Simulation summary

1. ZnSnF6 (zinc tin fluoride) [R-3]: vdW-DF unit-cell volume (hexagonal axes, Z = 3) 320.6 Å³
2. Gd3SbO3 [C2/m]: r²SCAN (remark: not the ground state) volume of the conventional unit cell 540.4 Å³, number of atoms in the cell 28
3. Zn3CdO2S2 [C2]: r²SCAN unit cell volume 261.2 Å³, number of atoms in the cell 16
4. Au4Mg3In5 intermetallic [P-43m]: PBEsol conventional cell volume (12 atoms) 268.1 Å³, volume per atom 22.34 Å³
5. RhCu intermetallic [R-3m]: BEEF-vdW conventional cell volume (hexagonal axes, Z = 3) 81.00 Å³
6. RuNiGeSi [Pm]: MACE-MPA-0 (machine-learned potential) volume of the unit cell (Z = 2) 109.5 Å³, volume per atom 13.69 Å³
7. CrCoP (chromium cobalt phosphide) [Pnma]: PBE unit-cell volume (Z = 4) 136.3 Å³
8. Ga5NAs4 [Imm2]: PET-OMAD-S (machine-learned potential) volume of the conventional unit cell 398.8 Å³, number of atoms in the cell 20
9. CsCl-type LiPd: WC unit cell volume 25.61 Å³, number of atoms in the cell 2, volume per atom 12.80 Å³
10. RbMgAsBrCl5 [P1]: r²SCAN unit cell volume 276.1 Å³, number of atoms in the cell 9, volume per atom 30.67 Å³
11. La2Pt [R-3m]: PBEsol conventional cell volume (hexagonal axes) 272.2 Å³, number of formula units Z 3
12. La2PdPt3Sn2 intermetallic [P3m1]: r²SCAN conventional cell volume 177.4 Å³, number of formula units Z 1, volume per atom 22.17 Å³